DFT results

Compound  Symmetry  Theory  Result
cesium lead bismuth sulfide CsPbBiS3  P21/m  r2SCAN+rVV10  calculated band gap 1.7 eV
vanadium oxide V2O5  Pnma  DFT-HSE06  calculated layer band gap 3.74 eV